With DFT-r2SCAN, we obtain for Ca3Lu4O9 (space group R3) (at 600 K) a phononic part of the thermal conductivity of 1.9 W/(m K), a κ$_L$ (isotopically pure) of 1.9 W/(m K), a κ$_{ph}$ with boundary scattering for 100 nm grains of 1.6 W/(m K), a phonon thermal diffusivity of 0.71 mm²/s, an isochoric heat capacity per unit volume of 2.73 MJ/(m³ K) and a specific-heat-weighted anharmonic phonon linewidth in percent of frequency of 7.5.

Calculations on cubic CaVO3 (space group Pm-3m) with SCAN (remark: doubtful: it includes the strain energy of another functional's geometry) yield a heat of formation of -3.06 eV per atom.

With r2SCAN+rVV10, we obtain for CsScIn$_2$I$_6$ (space group R3, no. 146) a cesium 5p occupation number per atom of 6.0, a DOS-weighted average of E − E$_{VBM}$ over occupied Cs 5p states of -8.78 eV, a scandium 3d occupation number per atom of 1.6, an indium 5s occupation number per atom of 1.9, a DOS-weighted average of E − E$_{VBM}$ over occupied In 5s states of -3.16 eV and an indium 5p occupation number per atom of 1.1.

With r2SCAN+U+rVV10 shifted to the HSE06 gap, we obtain for KTi2Br6 (space group C2/m) a computed absorption onset relative to the band gap of 0.00 eV, an absorption threshold for vertical transitions at α = 10 μm⁻¹ of 0.86 eV, an α$_{direct}$ at λ = 589 nm of 0.21 per μm and an ideal solar cell efficiency η (thickness L = 0.5 μm, direct absorption) of 13.1 %.

With r2SCAN+DMFT at 600 K with a fixed double counting, we obtain for Ti$_2$Co$_3$Sn$_2$ (space group R3m, no. 160) a resistivity change with the assumed scattering rate scaled by 0.1 of 26 % and an electronic contribution to the thermal conductivity of the paramagnetic phase at 600 K (DMFT) of 2.4 W/(m K).

Calculations on Sc$_8$Fe$_2$In (space group Imm2, no. 44) with DFT-r2SCAN yield a V$_{zz}$ at the Fe nucleus of 1.92 ×10²¹ V/m², an EFG asymmetry (Fe) of 0.51, a V$_{zz}$ at the In nucleus of -5.13 ×10²¹ V/m², an EFG asymmetry (In) of 0.33, an In quadrupolar coupling constant C$_Q$ (absolute value) of 95.8 MHz and a maximum indium nuclear quadrupole resonance (NQR) frequency of 15.8 MHz.

Calculations on InTe (indium monotelluride) (space group P$\bar{6}$m2, no. 187) with r2SCAN+rVV10 yield an average Bader volume of In of 27.6 Å^3 and an average Bader volume of Te of 43.9 Å^3.

Calculations on SnSi$_3$O$_8$ (space group Immm, no. 71) with MACE-MPA-0 (machine-learned potential) yield a volume of 9.2 Å^3/atom.

With r2SCAN+rVV10, we obtain for AgScTe$_2$ (space group R$\bar{3}$m, no. 166) a silver 4d occupation number per atom of 9.9, a DOS-weighted average of E − E$_{VBM}$ over occupied Ag 4d states of -4.15 eV, a scandium 3d occupation number per atom of 1.7, a DOS-weighted average of E − E$_{VBM}$ over occupied Sc 3d states of -2.65 eV, a tellurium 5s occupation number per atom of 1.8 and a DOS-weighted average of E − E$_{VBM}$ over occupied Te 5s states of -11.33 eV.

With r2SCAN with the coupling to phonons, we obtain for Sc5Ge2Bi2 (space group Cmce) a Sommerfeld constant γ from r2SCAN of 16.27 mJ/(mol K²).

With r2SCANh, we obtain for Y$_{12}$BiTa$_3$O$_{28}$ (space group P2, no. 3) a computed energy gap of 3.57 eV.

Calculations on HfVGa (space group I4/mmm, no. 139) with DFT-r2SCAN yield a ρλ figure of merit along the worst transport axis of 24.3 ×10⁻¹⁶ Ω m².